At the r2SCAN level, PdPt₂Ru in P4/mmm shows a reflectivity for light of wavelength 450 nm of 73 %, a reflectivity for light of wavelength 550 nm of 76 %, a reflectivity for light of wavelength 633 nm of 78 % and a reflectivity for light of wavelength 650 nm of 78 %.